DFT results

Sr₂Ag₂ZrS₅ (space group C2/m, no. 12) was studied in r²SCAN + SOC (remark: The undoped crystal's own electrons and holes change the coefficient by 10 μV/K or more up to 10¹⁸ per cm³ at 600 K and up to 10¹⁹ at 900 K, and the second set's often at heavier doping and lower temperature too. Those values, of which some even have their sign reversed, hang on the gap, and on giving electrons and holes the same relaxation time. r2SCAN usually makes a gap too narrow. HSE06 gives these bands a gap of 1.16 eV), where its Seebeck coefficient S of the undoped material at 300 K along the principal axis of lowest conductivity equals 57 μV K⁻¹, its Seebeck coefficient S of the undoped material at 600 K along the principal axis of lowest conductivity equals 50 μV K⁻¹ and its Seebeck coefficient S of the undoped material at 900 K along the principal axis of lowest conductivity equals 85 μV K⁻¹.